Calculated properties

| compound | symmetry | theory | result |
|---|---|---|---|
| Al3SiCN3 | Cmc21 | r2SCAN | unit-cell volume (32 atoms) 333.1 Å³ |
| Fe-Pt compound Fe₃Pt | P4/mmm, No. 123 | PET-OMat-S (machine-learned potential) | unit cell volume (Z = 1) 51.79 Å³ |
| Ru-Co-Al compound RuCoAl₂ | Fm3̄m, No. 225 | PBEsol | conventional cell volume 196.4 Å³; number of atoms in the cell 16; volume per atom 12.28 Å³ |
| CGeSi₄ | Cm, No. 8 | LDA | unit cell volume 194.4 Å³; number of formula units Z 2 |